DFT results

- MnPd6Zn5 (Cmmm, orthorhombic): r²SCAN, with independent particles film's extinction coefficient k at 193 nm 1.61, film's refractive index n at 193 nm 1.41, thickness for an optical density of 3 at 193 nm 68 nm
- Nb2O3 (C2/c, monoclinic): r²SCAN, with independent particles film's extinction coefficient k at 193 nm 0.80, film's refractive index n at 193 nm 2.27, thickness for an optical density of 3 at 193 nm 129 nm
- Sc4Bi3Te (Cmmm, orthorhombic): r²SCAN, with independent particles film's extinction coefficient k at 193 nm 1.94, film's refractive index n at 193 nm 1.52
- eta-carbide Mo3Mn3C: r²SCAN, with independent particles film's extinction coefficient k at 193 nm 2.43, film's refractive index n at 193 nm 1.52, thickness for an optical density of 3 at 193 nm 45 nm
- A15 V3Ir (Pm-3n): r²SCAN, with independent particles film's extinction coefficient k at 193 nm 2.62, film's refractive index n at 193 nm 1.39, thickness for an optical density of 3 at 193 nm 41 nm
- Sr3Bi2O (Pbam): r²SCAN, with independent particles film's extinction coefficient k at 193 nm 1.69, film's refractive index n at 193 nm 1.21